Simulation summary

Mg9Zn3As4Te6 (space group P3m1) by r2SCAN+rVV10 => density 4.88 g/cm³, energy above competing phases 18 meV/atom, cohesive energy 2.99 eV/atom
Sr₃Ti₂ReO₉ (space group P-3m1, no. 164) by r2SCAN+U => density 6.27 g/cm³, energy above competing phases 13 meV/atom
Tl₂SnSb₂Se₆ (space group P-31m, no. 162), non-spin-polarized by r2SCAN+rVV10 => density 6.38 g/cm³, cohesive energy 3.06 eV/atom, states at Fermi level 0.111 per eV per atom
alpha-BiNbO₄ by r²SCAN => density 7.24 g/cm³, energy above competing phases -38 meV/atom, cohesive energy 5.65 eV/atom; vs experimental value: BiNbO4 (phase not stated): density 7.297 g/cm³ (from XRD lattice parameters)
ordered In₀.₁₂₅Al₀.₈₇₅As (space group F-43m, no. 216) by r²SCAN => density 3.98 g/cm³, energy above competing phases 9 meV/atom, cohesive energy 3.74 eV/atom
Ta₂O₅-doped HfO₂ glass (19 mol% Ta₂O₅) by r2SCAN+rVV10 (remark: a learned potential made the glass) => density 9.09 g/cm³
amorphous Hf70Nb30 oxide by r2SCAN+rVV10 (remark: a learned potential made the glass) => density 7.81 g/cm³
imiterite Ag₂HgS₂ by r2SCAN+rVV10 => density 7.88 g/cm³, energy above competing phases -4 meV/atom, cohesive energy 2.81 eV/atom; vs experimental value: density 7.846 g/cm³ (imiterite, calculated from cell, X-ray)
Hf₃CO₂ (space group I4/mmm, no. 139) by r²SCAN (remark: doubtful: two programs disagree under PBEsol) => density 13.29 g/cm³, lattice constant c 13.85 Å, mean distance from the O site to its 6 nearest neighbours 2.330 Å
chalcopyrite CuAlS2 (space group I-42d) by r2SCAN+rVV10 => density 3.53 g/cm³, energy above competing phases -53 meV/atom, cohesive energy 4.48 eV/atom; vs experimental value: density 3.47 g/cm³ (chalcopyrite)
SrHo₂Te₃ (space group P6₃/mmc, no. 194) by r²SCAN => density 7.06 g/cm³, states at Fermi level 0.291 per eV per atom
Ag₂GeS₃ (space group P1, no. 1) by PBEsol => density 4.846 g/cm³, mean distance to the nearest neighbour 2.323 Å, lattice constant a 6.792 Å, lattice constant b 6.877 Å, lattice constant c 6.895 Å; vs experimental value: Ag2GeS3 (orthorhombic, Cmc21): density 4.828 g/cm³ (calculated from lattice parameters, X-ray)